First-principles data

Crystal	Symmetry	Case	Method	Remark	Result
monoclinic AuAsO4	C2/c	chromium dopant on an arsenic site	r2SCAN with HSE06 band edges	-	300 K emission peak width (FWHM) for capture of a CBM electron by the +1 charge state 0.42 eV
triclinic ordered Hf0.5Ti0.5O2	P-1	niobium dopant on a hafnium site	HSE06	-	FWHM at room temperature of the luminescence from hole capture by a centre of charge 0 0.67 eV
monoclinic MgBa2Si2O7	C2/c	silicon on the magnesium site	r2SCAN with HSE06 band edges	further charges may be stable	FWHM at room temperature of the luminescence from hole capture by a centre of charge 0 0.87 eV
orthorhombic AuRbSe	Cmcm	selenium vacancy	r2SCAN+rVV10 with HSE06 band edges	-	FWHM at room temperature of the luminescence from hole capture by a centre of charge -2 0.45 eV
tetragonal CdHgMg2S4	I-42m	cadmium vacancy	r2SCAN with HSE06 band edges	further charges may be stable	300 K emission peak width (FWHM) for capture of a CBM electron by the -1 charge state 0.44 eV
monoclinic Y3ONS2	C2/m	sulfur on the oxygen site	r2SCAN with HSE06 band edges	-	300 K emission peak width (FWHM) for capture of a CBM electron by the +1 charge state 0.40 eV
orthorhombic GaLaSr2O5	Fmmm	vanadium dopant on a gallium site	r2SCAN with HSE06 band edges	-	300 K emission peak width (FWHM) for capture of a CBM electron by the +2 charge state 0.75 eV
15R-SiC	-	nickel dopant on a silicon site, 3a position with (x, y, z) = (0, 0, 0)	r2SCAN with HSE06 band edges	-	300 K emission peak width (FWHM) for capture of a CBM electron by the 0 charge state 0.37 eV
rhombohedral Al3Ba3As5	R-3c	arsenic on the aluminum site, on the 36f position with (x, y, z) = (0.03, 0.48, 0.05)	r2SCAN+rVV10 with HSE06 band edges	-	FWHM at room temperature of the luminescence from hole capture by a centre of charge -1 0.37 eV
rhombohedral Ga4CdAs4Se	R3m	selenium vacancy	r2SCAN with HSE06 band edges	-	FWHM at room temperature of the luminescence from hole capture by a centre of charge -1 0.23 eV
tetragonal GaSr2BaO4F	I4/mcm	vanadium dopant on a gallium site	r2SCAN with HSE06 band edges	further charges may be stable	300 K emission peak width (FWHM) for capture of a CBM electron by the +2 charge state 0.77 eV
orthorhombic ordered Ba0.25Sr0.75O	Cmmm	potassium dopant on a barium site	r2SCAN with HSE06 band edges	further charges may be stable	300 K emission peak width (FWHM) for capture of a CBM electron by the 0 charge state 0.52 eV
rhombohedral SnCdF6	R-3	lithium dopant on a cadmium site	r2SCAN with HSE06 band edges	further charges may be stable	300 K emission peak width (FWHM) for capture of a CBM electron by the 0 charge state 0.87 eV
Ag2GeS3	Cmc21	interstitial Ge	r2SCAN with HSE06 band edges	further charges may be stable	FWHM at room temperature of the luminescence from hole capture by a centre of charge 0 0.35 eV
tetragonal BaSe3	P-42_1m	nitrogen dopant on a selenium site, Wyckoff position 2c at (0, 0.5, 0.17)	r2SCAN+rVV10 with HSE06 band edges	-	FWHM at room temperature of the luminescence from hole capture by a centre of charge -1 0.37 eV
tetragonal ScGeSbO6	P4_2nm	magnesium dopant on a scandium site	r2SCAN with HSE06 band edges	further charges may be stable	300 K emission peak width (FWHM) for capture of a CBM electron by the 0 charge state 0.69 eV